We ran r2SCAN+rVV10 on AsP (#12) and found that its unit cell volume (Z = 4) is 188.0 Å³ and its volume per atom is 23.50 Å³. When Ca4Ru3VO14 (#5) is calculated with r2SCAN+U, the unit cell volume (44 atoms) is 525.4 Å³ and the volume per atom is 11.94 Å³. We ran DFT-r2SCAN on LuMn6Ge6 (#191) and found that its unit cell volume (13 atoms) is 186.5 Å³. When wurtzite aluminium nitride (#186) is calculated with MACE-MPA-0+D3(BJ) (machine-learned potential), the unit cell volume (Z = 2) is 41.68 Å³. When Zr26TiO54 (#225) is calculated with DFT-r2SCAN, the unit cell volume (Z = 4) is 3538 Å³. When Cs2NiF5 (#123) is calculated with r2SCAN+rVV10, the unit cell volume is 161.7 Å³, the number of formula units Z is 1 and the volume per atom is 20.21 Å³. We ran DFT-r2SCAN on rutile hafnium dioxide and found that its unit cell volume is 74.39 Å³, its number of atoms in the cell is 6 and its volume per atom is 12.40 Å³. When Hf2ZnN (#194) is calculated with r2SCAN+rVV10, the unit cell volume is 123.0 Å³, the number of formula units Z is 2 and the volume per atom is 15.38 Å³.